DFT results

| crystal | symmetry | case | method | remark | result |
|---|---|---|---|---|---|
| CsInNpBr6 | P312 | - | r²SCAN+U | - | energy above the convex hull 123 meV per atom; calculated density 3.89 g/cm^3 |
| SnTe2 | Pbca | - | r²SCAN+rVV10 | - | ρλ figure of merit along the worst transport axis 121 ×10⁻¹⁶ Ω m² |
| Sr2Rh2Cd | Immm | - | DFT-r2SCAN | - | 4d-projected electron count per Rh site in the occupied bands 8.9; centre of gravity of the occupied Rh 4d states with respect to the Fermi energy -1.57 eV; 4d-projected electron count per Cd site in the occupied bands 10; centre of gravity of the occupied Cd 4d states with respect to the Fermi energy -8.74 eV |
| YAgNiF6 | P-31c | - | r²SCAN+U | - | average spin moment per Ni atom including induced moments 2 μB |
| a-Se40Sb39Ge21 | - | - | r²SCAN+rVV10 | a learned potential made the glass; this method failed its lab check; its conductivities tend to be low | thermal conductivity (Allen-Feldman, 600 K) 0.162 W m⁻¹ K⁻¹ |
| Y3RhPt2InSn2 | Amm2 | - | DFT-r2SCAN | - | electric field gradient (EFG) Vzz at tin nuclei -3.00 ×10²¹ V/m² |
| Bi4TeS5 | C2/m | - | r²SCAN with spin–orbit coupling | The undoped crystal's own electrons and holes change the coefficient by 10 μV/K or more up to 10¹⁸ per cm³ at 300 K, up to 10²⁰ at 600 K and up to 10²⁰ at 900 K, and the second set's often at heavier doping and lower temperature too. Those values, of which some even have their sign reversed, hang on the gap, and on giving electrons and holes the same relaxation time. r2SCAN usually makes a gap too narrow. HSE06 gives these bands a gap of 0.33 eV | Seebeck coefficient along the maximum-conductivity direction at zero doping and T = 300 K -368 μV/K; Seebeck coefficient along the maximum-conductivity direction at zero doping and T = 600 K -220 μV/K; Seebeck coefficient along the maximum-conductivity direction at zero doping and T = 900 K -167 μV/K; undoped Seebeck coefficient along the second-best conducting direction at 600 K -220 μV/K; undoped Seebeck coefficient along the second-best conducting direction at 900 K -188 μV/K |
| ScGa5N6 | P3m1 | - | DFT-r2SCAN | - | lowest optical phonon frequency at Γ (imaginary shown as negative) 60.89 cm^-1; κl,avg (300 K) 91.00 W m⁻¹ K⁻¹; 300 K lattice thermal conductivity (LTC) transverse to the c axis 110.4 W m⁻¹ K⁻¹; κl,avg (300 K, no isotope scattering) 103.1 W m⁻¹ K⁻¹ |
| Zr8O2N | P-3m1 | - | DFT-r2SCAN | metallic, and in good metals electrons carry most of the heat | K/G 3.25; longitudinal acoustic velocity 5.36 km s⁻¹; shear wave velocity 2.50 km s⁻¹; mean sound velocity vm 2.82 km s⁻¹; Debye temperature θD 317 K; minimum lattice thermal conductivity 0.82 W m⁻¹ K⁻¹ |
| Cd5TeS4 | R3m | - | r²SCAN with spin–orbit coupling | The undoped crystal's own electrons and holes change the coefficient by 10 μV/K or more up to 10¹⁹ per cm³ at 300 K, up to 10¹⁹ at 600 K and up to 10²⁰ at 900 K, and the second set's often at heavier doping and lower temperature too. Those values, of which some even have their sign reversed, hang on the gap, and on giving electrons and holes the same relaxation time. r2SCAN can close a real gap. HSE06 gives these bands a gap of 0.31 eV | Seebeck coefficient S of the undoped material at 300 K -24 μV/K; Seebeck coefficient S of the undoped material at 600 K -46 μV/K; Seebeck coefficient S of the undoped material at 900 K -59 μV/K |
| Ca2RhHfO6 | P21/c | at T = 300 K | DFT-r2SCAN | - | a-axis lattice thermal conductivity 5.4 W m⁻¹ K⁻¹; κL,b 5.5 W m⁻¹ K⁻¹; lattice thermal conductivity along the c axis 5.9 W m⁻¹ K⁻¹ |
| C8H8N2O4S2 | P21/c | - | r²SCAN+rVV10 | - | average Bader volume per C atom 7.2 Å³; average Bader volume per H atom 5.9 Å³; average Bader volume per O atom 16.0 Å³; average Bader volume per N atom 10.6 Å³; average Bader volume per S atom 31.1 Å³ |
| Sr3CaSn4O12 | Pm | - | DFT-r2SCAN | - | bulk modulus B0 163 GPa |
| SrPdPtO6 | P312 | - | DFT-r2SCAN | - | K/G 2.55; longitudinal acoustic velocity 4.87 km s⁻¹; shear wave velocity 2.47 km s⁻¹; mean sound velocity vm 2.77 km s⁻¹; Debye temperature θD 342 K; minimum lattice thermal conductivity 0.94 W m⁻¹ K⁻¹ |
| Ba6Y2W3O18 | R-3m | - | DFT-r2SCAN | - | highest lattice vibrational frequency 851 cm^-1; average phonon frequency 299 cm^-1; Debye temp. (from avg. phonon frequency) 574 K; largest gap in the vibrational density of states (VDOS) 85 cm^-1; ZPVE 55.7 meV per atom; isochoric specific heat capacity (298 K) 0.319 J g⁻¹ K⁻¹ |
| Ca8Mg2Ir | C2/m | - | DFT-r2SCAN | - | ωp 2.80 eV; RMS Fermi velocity 3.40 ×10⁵ m/s; ρ0λ product 23.3 ×10⁻¹⁶ Ω m²; ωp,min 2.59 eV; maximum Drude plasma frequency 3.08 eV; ρλ along the most favorable axis 19.2 ×10⁻¹⁶ Ω m² |
| K3Mg2NpS6 | C2/m | - | r²SCAN shifted to the HSE06 gap | - | theoretical absorption onset relative to the band gap 0.33 eV; optical absorption edge at 10 μm⁻¹ (direct transitions only) 2.83 eV; linear absorption coefficient (direct transitions, 589 nm) 0.91 per μm; ideal PCE at 0.5 μm absorber thickness (direct transitions only) 15.8 % |
| HfPt2Si2 | I4/mmm | - | DFT-r2SCAN | - | density of states within about 0.2 eV of the Fermi energy 0.552 states/eV per atom |
| zircon ThGeO4 | - | - | DFT-r2SCAN | - | electric field gradient (EFG) Vzz at thorium nuclei 0.28 ×10²¹ V/m²; EFG asymmetry parameter η at the Th site 0.00; Th quadrupolar coupling magnitude 21.4 MHz; highest-frequency Th NQR line 6.42 MHz; electric field gradient (EFG) Vzz at germanium nuclei -5.65 ×10²¹ V/m²; EFG asymmetry parameter η at the Ge site 0.00 |
| PdCu2 | I4/mmm | - | DFT-PBEsol | - | density of states within about 0.2 eV of the Fermi energy 0.280 states/eV per atom; mean Fermi velocity ⟨vF⟩ 8.517 10⁵ m/s; orientationally averaged unscreened plasma frequency 6.574 eV; ab-plane unscreened plasma frequency 6.311 eV; Drude plasma frequency for light polarized along c 7.070 eV; ρ0λ averaged over transport directions 9.867 10⁻¹⁶ Ω m² |
| tolovkite (IrSbS) | P213 | - | r²SCAN+D4 | - | bulk modulus B0 156 GPa |
| Ta3BeB5 | P-62m | (30-32) surface | DFT-r2SCAN | - | surface energy 2.46 J/m^2 |
| TaRh2Pt6 | P42/mnm | - | DFT-r2SCAN | - | real part of the dielectric constant at a wavelength of 633 nm -8.8; imaginary permittivity ε″ at 633 nm 28 |
| antiperovskite Na3OCl | - | - | DFT-r2SCAN | has imaginary modes | most negative vibrational frequency of the lattice -51 cm^-1; highest lattice vibrational frequency 478 cm^-1; zone-center wavenumber νLO of the highest longitudinal mode 478 cm^-1 |